First-principles data

## NbFeAl (P-62m)
r²SCAN results
partial DOS of Nb 4d states at EF per eV and Nb atom: 0.32
partial DOS of Fe 3d states at EF per eV and Fe atom: 0.48
partial DOS of Al 3p states at EF per eV and Al atom: 0.15